When SrPtGa (space group P-6m2) is calculated with r2SCAN+SOC, the unit cell volume (3 atoms) is 72.97 Å³.
When TiMoAl4 (space group Amm2) is calculated with MACE-MPA-0 (machine-learned potential), the conventional cell volume is 184.7 Å³ and the number of formula units Z is 2.